When Cs2SrAs2O6 [R-3m] is calculated with r2SCAN meta-GGA, the nearest neighbours (As–O) is 1.69 Å, the nearest neighbours (Sr–O) is 2.49 Å and the nearest neighbours (Cs–O) is 3.22 Å. We ran r2SCAN+rVV10 shifted to the HSE06 gap on C11H12N4O [#15] and found that its refractive index at 589 nm (nearly perpendicular to the bc plane) is 1.84, its refractive index at 589 nm (along b) is 1.85 and its refractive index at 589 nm (at 7° from c) is 1.91. When SrAl2Sn2 [I4/mmm] is calculated with r2SCAN meta-GGA, the mean interband ε2 from 800 to 2500 nm is 10. When v_O in Sc(TeO3)F [#52] (site 8e at 0.06 0.55 0.59) is calculated with HSE06 hybrid DFT, the transition level above valence band (+2/0) is 2.30 eV, the transition level below conduction band (+2/0) is 2.29 eV, the transition level above valence band (0/-2) is 3.41 eV and the transition level below conduction band (0/-2) is 1.18 eV.